Simulation summary

Task: estimate the DFT (r2SCAN) result for O9P3Sc (space group #9) (remark: signs depend on the cell's orientation).
Answer: piezoelectric tensor component e11 0.09 C/m2, piezoelectric tensor component e12 0.18 C/m2, piezoelectric tensor component e13 0.10 C/m2, piezoelectric tensor component e15 0.01 C/m2, piezoelectric tensor component e24 -0.09 C/m2 and piezoelectric tensor component e26 -0.04 C/m2